[DFT (PBEsol)] Nb2LiKO6 (Amm2): volume of the unit cell = 251.0 Å³, number of formula units Z = 2